orthorhombic Al₄PdSc (space group Cmcm) by r2SCAN -> shear modulus 52.5 GPa, Young's modulus 135 GPa, Poisson ratio 0.28, density 4.17 g/cm³, hydrostatic bulk modulus 102 GPa, universal anisotropy index 0.46